| Crystal | Symmetry | Method | Result |
|---|---|---|---|
| palladium vanadium sulfide (PdV3S6) | P-1, triclinic | r2SCAN | d ln μ/d ln V of the magnetic moment μ 0.92; bulk modulus under hydrostatic loading 61.6 GPa |
| Zr3Fe2Rh | P4/mmm | r2SCAN | d ln μ/d ln V of the magnetic moment μ 3.32; bulk modulus under hydrostatic loading 132 GPa |
| TiCuZnIn | Pmmm | r2SCAN | d ln μ/d ln V of the magnetic moment μ 1.87; bulk modulus under hydrostatic loading 108 GPa |
| CrFe2Rh9 | P4/mmm | r2SCAN | d ln μ/d ln V of the magnetic moment μ 1.07; bulk modulus under hydrostatic loading 241 GPa |
| intermetallic Sc13Zr3 | Amm2, orthorhombic | r2SCAN | d ln μ/d ln V of the magnetic moment μ 0.28; bulk modulus under hydrostatic loading 62.2 GPa |
| intermetallic LaY3Co8 | R3m, rhombohedral | r2SCAN | d ln μ/d ln V of the magnetic moment μ 1.15 |
| intermetallic ZrCoNi2 | P4/mmm, tetragonal | r2SCAN | d ln μ/d ln V of the magnetic moment μ 1.97; bulk modulus under hydrostatic loading 180 GPa |
| Co3O5F | Pmn21 | r²SCAN+U | d ln μ/d ln V of the magnetic moment μ 2.60; bulk modulus under hydrostatic loading 188 GPa |
| cobalt rhodium selenide (Co2RhSe4) | P-1, triclinic | r2SCAN | d ln μ/d ln V of the magnetic moment μ 2.00; bulk modulus under hydrostatic loading 86.3 GPa |
| intermetallic Ta2Fe | I4/mmm, tetragonal | r2SCAN | d ln μ/d ln V of the magnetic moment μ 2.17; bulk modulus under hydrostatic loading 207 GPa |
| intermetallic Ca4ZnGa | P4/mmm, tetragonal | r2SCAN | d ln μ/d ln V of the magnetic moment μ -5.81; bulk modulus under hydrostatic loading 26.6 GPa |
| Co3Al2Si3 | P-1 | r2SCAN | d ln μ/d ln V of the magnetic moment μ 2.75; bulk modulus under hydrostatic loading 163 GPa |